DFT results

| compound | space group | method | result |
|---|---|---|---|
| Rh$_{15}$Y$_{5}$B$_{4}$ | No. 123 | r²SCAN | ħω_p 3.07 eV; root-mean-square Fermi velocity 2.72 ×10⁵ m/s; interconnect figure of merit ρλ 15.4 ×10⁻¹⁶ Ω m²; lowest plasma frequency ω$_{p}$ 2.13 eV; ħω_p (max) 3.44 eV; ρλ product along the best axis 12.1 ×10⁻¹⁶ Ω m² |
| Ir$_{4}$Ni$_{3}$V$_{2}$ | No. 12 | r²SCAN | ħω_p 3.63 eV; root-mean-square Fermi velocity 2.63 ×10⁵ m/s; interconnect figure of merit ρλ 11.1 ×10⁻¹⁶ Ω m²; lowest plasma frequency ω$_{p}$ 3.30 eV; ħω_p (max) 3.95 eV; ρλ product along the best axis 9.75 ×10⁻¹⁶ Ω m² |
| In$_{3}$AuIr | No. 3 | r²SCAN | ħω_p 3.64 eV; root-mean-square Fermi velocity 5.96 ×10⁵ m/s; interconnect figure of merit ρλ 23.6 ×10⁻¹⁶ Ω m²; lowest plasma frequency ω$_{p}$ 2.79 eV; ħω_p (max) 4.26 eV; ρλ product along the best axis 18.3 ×10⁻¹⁶ Ω m² |
| InNi$_{4}$Y$_{2}$Ge$_{3}$ | No. 115 | r²SCAN | ħω_p 4.50 eV; root-mean-square Fermi velocity 4.80 ×10⁵ m/s; interconnect figure of merit ρλ 12.2 ×10⁻¹⁶ Ω m²; lowest plasma frequency ω$_{p}$ 3.81 eV; ħω_p (max) 4.81 eV; ρλ product along the best axis 10.5 ×10⁻¹⁶ Ω m² |
| InAgY | No. 194 | r²SCAN | ħω_p 5.12 eV; root-mean-square Fermi velocity 6.60 ×10⁵ m/s; interconnect figure of merit ρλ 12.9 ×10⁻¹⁶ Ω m²; lowest plasma frequency ω$_{p}$ 4.26 eV; ħω_p (max) 6.51 eV; ρλ product along the best axis 8.14 ×10⁻¹⁶ Ω m² |
| TiCu$_{2}$S$_{4}$ | No. 74 | r²SCAN | ħω_p 1.10 eV; root-mean-square Fermi velocity 2.15 ×10⁵ m/s; interconnect figure of merit ρλ 94.1 ×10⁻¹⁶ Ω m²; lowest plasma frequency ω$_{p}$ 0.72 eV; ħω_p (max) 1.48 eV; ρλ product along the best axis 55.9 ×10⁻¹⁶ Ω m² |
| Sc$_{7}$Sb | No. 225 | r²SCAN | ħω_p 2.37 eV; root-mean-square Fermi velocity 2.26 ×10⁵ m/s; interconnect figure of merit ρλ 22.0 ×10⁻¹⁶ Ω m²; spin polarization of the current 32 % |
| Ca2Pd7Si4 | Pmn21 | r²SCAN | ħω_p 2.98 eV; root-mean-square Fermi velocity 4.15 ×10⁵ m/s; interconnect figure of merit ρλ 24.0 ×10⁻¹⁶ Ω m²; lowest plasma frequency ω$_{p}$ 2.23 eV; ħω_p (max) 3.77 eV; ρλ product along the best axis 14.5 ×10⁻¹⁶ Ω m² |
| Ag$_{2}$SrBa$_{5}$ | No. 71 | r²SCAN | ħω_p 2.18 eV; root-mean-square Fermi velocity 3.28 ×10⁵ m/s; interconnect figure of merit ρλ 36.6 ×10⁻¹⁶ Ω m²; lowest plasma frequency ω$_{p}$ 1.76 eV; ħω_p (max) 2.39 eV; ρλ product along the best axis 30.8 ×10⁻¹⁶ Ω m² |
| Sc4RuRh3 | I4/mmm | r²SCAN | ħω_p 4.77 eV; root-mean-square Fermi velocity 6.98 ×10⁵ m/s; interconnect figure of merit ρλ 16.3 ×10⁻¹⁶ Ω m²; lowest plasma frequency ω$_{p}$ 4.66 eV; ħω_p (max) 4.83 eV; ρλ product along the best axis 15.8 ×10⁻¹⁶ Ω m² |
| CuRu$_{2}$Zr$_{3}$ | No. 123 | r²SCAN | ħω_p 4.04 eV; root-mean-square Fermi velocity 4.47 ×10⁵ m/s; interconnect figure of merit ρλ 15.1 ×10⁻¹⁶ Ω m²; lowest plasma frequency ω$_{p}$ 2.98 eV; ħω_p (max) 4.48 eV; ρλ product along the best axis 12.3 ×10⁻¹⁶ Ω m² |
| Sc6NiGa5 | Cmmm | r²SCAN | ħω_p 2.60 eV; root-mean-square Fermi velocity 3.16 ×10⁵ m/s; interconnect figure of merit ρλ 25.7 ×10⁻¹⁶ Ω m²; lowest plasma frequency ω$_{p}$ 2.55 eV; ħω_p (max) 2.64 eV; ρλ product along the best axis 24.5 ×10⁻¹⁶ Ω m² |
| ZnPt$_{6}$Rh | No. 123 | r²SCAN | ħω_p 5.51 eV; root-mean-square Fermi velocity 4.14 ×10⁵ m/s; interconnect figure of merit ρλ 7.82 ×10⁻¹⁶ Ω m²; lowest plasma frequency ω$_{p}$ 4.83 eV; ħω_p (max) 5.82 eV; ρλ product along the best axis 7.19 ×10⁻¹⁶ Ω m² |
| Ba3Sr2In4 | P-3m1 | r²SCAN | ħω_p 2.67 eV; root-mean-square Fermi velocity 3.81 ×10⁵ m/s; interconnect figure of merit ρλ 28.7 ×10⁻¹⁶ Ω m²; lowest plasma frequency ω$_{p}$ 2.47 eV; ħω_p (max) 3.03 eV; ρλ product along the best axis 25.7 ×10⁻¹⁶ Ω m² |
| Cu$_{4}$SeS$_{3}$ | No. 31 | r²SCAN | ħω_p 4.20 eV; root-mean-square Fermi velocity 3.99 ×10⁵ m/s; interconnect figure of merit ρλ 11.9 ×10⁻¹⁶ Ω m²; lowest plasma frequency ω$_{p}$ 4.00 eV; ħω_p (max) 4.48 eV; ρλ product along the best axis 10.5 ×10⁻¹⁶ Ω m² |
| Pd$_{3}$NiZrHf$_{2}$As$_{4}$ | No. 6 | r²SCAN | ħω_p 0.98 eV; root-mean-square Fermi velocity 2.82 ×10⁵ m/s; interconnect figure of merit ρλ 154 ×10⁻¹⁶ Ω m²; lowest plasma frequency ω$_{p}$ 0.70 eV; ħω_p (max) 1.12 eV; ρλ product along the best axis 107 ×10⁻¹⁶ Ω m² |
| SnAg$_{2}$Y$_{3}$ | No. 65 | r²SCAN | ħω_p 3.57 eV; root-mean-square Fermi velocity 3.88 ×10⁵ m/s; interconnect figure of merit ρλ 16.0 ×10⁻¹⁶ Ω m²; lowest plasma frequency ω$_{p}$ 3.46 eV; ħω_p (max) 3.64 eV; ρλ product along the best axis 15.3 ×10⁻¹⁶ Ω m² |
| MgLa$_{6}$Ge$_{2}$ | No. 71 | r²SCAN | ħω_p 1.51 eV; root-mean-square Fermi velocity 1.90 ×10⁵ m/s; interconnect figure of merit ρλ 45.4 ×10⁻¹⁶ Ω m²; lowest plasma frequency ω$_{p}$ 1.35 eV; ħω_p (max) 1.74 eV; ρλ product along the best axis 35.9 ×10⁻¹⁶ Ω m² |
| In$_{4}$Cu$_{2}$Y$_{3}$ | No. 12 | r²SCAN | ħω_p 3.42 eV; root-mean-square Fermi velocity 4.62 ×10⁵ m/s; interconnect figure of merit ρλ 20.6 ×10⁻¹⁶ Ω m²; lowest plasma frequency ω$_{p}$ 3.14 eV; ħω_p (max) 3.87 eV; ρλ product along the best axis 15.9 ×10⁻¹⁶ Ω m² |
| C$_{24}$H$_{12}$Cl$_{4}$N$_{4}$O$_{2}$S$_{8}$ | No. 2 | r2SCAN+rVV10 | ħω_p 1.02 eV; root-mean-square Fermi velocity 2.32 ×10⁵ m/s; interconnect figure of merit ρλ 118 ×10⁻¹⁶ Ω m²; lowest plasma frequency ω$_{p}$ 0.05 eV; ħω_p (max) 1.74 eV; ρλ product along the best axis 41.4 ×10⁻¹⁶ Ω m² |
| Ru$_{2}$SrSi$_{2}$ | No. 70 | r²SCAN | ħω_p 1.77 eV; root-mean-square Fermi velocity 3.31 ×10⁵ m/s; interconnect figure of merit ρλ 55.7 ×10⁻¹⁶ Ω m²; lowest plasma frequency ω$_{p}$ 1.30 eV; ħω_p (max) 2.35 eV; ρλ product along the best axis 33.4 ×10⁻¹⁶ Ω m² |
| Al$_{2}$CoFe | No. 139 | r²SCAN | ħω_p 3.50 eV; root-mean-square Fermi velocity 5.12 ×10⁵ m/s; interconnect figure of merit ρλ 20.9 ×10⁻¹⁶ Ω m²; lowest plasma frequency ω$_{p}$ 3.41 eV; ħω_p (max) 3.69 eV; ρλ product along the best axis 20.4 ×10⁻¹⁶ Ω m² |
| Ru$_{3}$HoB$_{2}$ | No. 191 | r²SCAN | ħω_p 4.50 eV; root-mean-square Fermi velocity 4.16 ×10⁵ m/s; interconnect figure of merit ρλ 11.2 ×10⁻¹⁶ Ω m²; lowest plasma frequency ω$_{p}$ 3.94 eV; ħω_p (max) 5.45 eV; ρλ product along the best axis 8.79 ×10⁻¹⁶ Ω m² |
| Al$_{3}$ZnRh$_{4}$ | No. 47 | r²SCAN | ħω_p 4.50 eV; root-mean-square Fermi velocity 7.43 ×10⁵ m/s; interconnect figure of merit ρλ 21.2 ×10⁻¹⁶ Ω m²; lowest plasma frequency ω$_{p}$ 4.30 eV; ħω_p (max) 4.68 eV; ρλ product along the best axis 18.7 ×10⁻¹⁶ Ω m² |